Calculated properties

Task: estimate the DFT-r2SCAN result for 14H-SiC (temperature: 300, grain: 1).
Answer: direction-averaged phonon thermal conductivity of the isotopically pure crystal at 300 K from the Boltzmann transport equation with r2SCAN 382.53 W m⁻¹ K⁻¹, 4-phonon to total scattering rate ratio for heat-carrying modes (phonon BTE, r2SCAN, 300 K) 1.1 % and thermal-conductivity-weighted median phonon mean free path at 300 K from r2SCAN BTE calculations 540.3 nm